Computed values

Ruddlesden-Popper distrontium stannate in I4/mmm by DFT-HSE06 => volume of the unit cell 207.8 Å³, number of atoms in the cell 14, volume per atom 14.85 Å³
potassium metatitanate in Cmcm by DFT-HSE06 => cell volume (24 atoms) 383.3 Å³